DFT results

[PBEsol] TiRu8 in I4/mmm: cell volume V = 245.0 Å³, number of atoms in the cell = 18, volume per atom = 13.61 Å³